Simulation summary

Ag2Li2TiS4 (I-42m), +2% uniaxial strain along [001] | WC | volume 20 Å³ per atom
NaBC (P6₃/mmc) | r²SCAN | volume 9 Å³ per atom